Simulation summary

formula  space group  system  theory  remark  result
Tl2Cu2SnTe4  Ibam  -  DFT-r2SCAN  -  ρ_calc 6.99 g/cm3; energy relative to competing phases 48 meV per atom; atomization energy per atom 2.91 eV per atom; Fermi-level density of states 0.21 per eV per atom
Mo2SeS3  P3m1  -  r2SCAN+rVV10  -  occupation n_4d per Mo atom 5.2; occupied Mo 4d band center relative to the valence band maximum -3.55 eV; occupation n_4p per Se atom 4.2; occupied Se 4p band center relative to the valence band maximum -3.67 eV; occupation n_3p per S atom 4.3; occupied S 3p band center relative to the valence band maximum -3.95 eV
CaTi2SnO6  Amm2  -  DFT-r2SCAN  -  compression modulus 95 GPa
FeRhIr2  C2/m, monoclinic  -  r2SCAN + SOC  -  anisotropy constant K 2.95 MJ/m³; MCA energy 1.0 meV per magnetic atom
ordered GeSe0.5Te0.5  R3m, rhombohedral  -  GW (G0W0@r2SCAN)  -  computed direct gap Eg,dir 0.731 eV
TaPt3  P21/m, monoclinic  -  MACE-MPA-0 (a learned potential that was trained on PBE), at its own relaxed structure and not DFT's  -  ΔEf -0.72 eV per atom
monoclinic HfO2  P21/c, monoclinic  Mg_Hf–Ba_Hf complex  DFT-r2SCAN  the host may rearrange around Ba_Hf–Mg_Hf(-2)  E(2−/4−) - E_VBM 1.83 eV
Ba2SrV2O8  R-3m  (0001) surface  DFT-r2SCAN  -  surface energy γ 0.57 J/m²
Cu2HgO4  P-1, triclinic  -  DFT-r2SCAN  -  ΔEf -0.48 eV per atom
Ca2Bi2Se5  P-3m1  holes  r2SCAN + SOC  The undoped crystal's own electrons and holes change the coefficient by 10 μV/K or more up to 10¹⁸ per cm³ at 600 K and up to 10¹⁹ at 900 K, and the second set's often at heavier doping and lower temperature too. Those values, of which some even have their sign reversed, hang on the gap, and on giving electrons and holes the same relaxation time. r2SCAN usually makes a gap too narrow. HSE06 gives these bands a gap of 0.72 eV  Seebeck coefficient at 300 K and a carrier concentration of 1e+18 cm⁻³ 409 μV/K; Seebeck coefficient at 300 K and a carrier concentration of 1e+19 cm⁻³ 223 μV/K; Seebeck coefficient at 300 K and a carrier concentration of 1e+20 cm⁻³ 78 μV/K
Dy6Ga3Sn7  P-6  -  DFT-r2SCAN  -  ρph(300 K) along the best-conducting direction (r2SCAN) 26.82 micro-ohm cm; r2SCAN electrical resistivity anisotropy ratio (max/min) 1.01; phonon-limited resistivity at 77 K from the Ziman formula (r2SCAN) 5.24 micro-ohm cm; temperature coefficient of the phonon-limited resistivity at 300 K in r2SCAN 0.348 % per K; Drude mean free time of electrons at 300 K from the r2SCAN functional 14.8 fs; Drude plasma frequency calculated with r2SCAN 3.51 eV
Cs6Cr2O7  P21/c, monoclinic  -  r2SCAN+U and HSE06  -  ε∞ 3.15; ionic permittivity 8.08; refractive index (RI) 1.78; optical birefringence 0.010; below-bandgap Fresnel reflectance 0.078; electronic polarizability volume 35.0 Å³ per formula unit
LaRhS3  Pnma, orthorhombic  neutral v_Rh  DFT-r2SCAN  -  change in net magnetic moment per vacancy 1 μB
AlN  -  H_i–Li_Al complex  DFT-r2SCAN  -  metastable E(2−/3−) - E_VBM 3.00 eV
Mg2Fe2SnGe  P4mm  -  DFT-PBEsol  -  volume 16.8 Å³/atom
LiAsO2  P21/c, monoclinic  -  r2SCAN+rVV10  -  hull distance 3 meV per atom; atomization energy per atom 4.36 eV per atom; ρ_calc 3.60 g/cm3